HSE06 run on HfNb8Ti (space group No. 65) finished: cell volume = 364.1 Å³, number of formula units Z = 2